WN (0001) on top of Gd2Sn2O7 (110)
functional: r2SCAN+rVV10
shortest distance across the interface: 1.73 angstrom
interface dipole potential step ΔV: 1.85 eV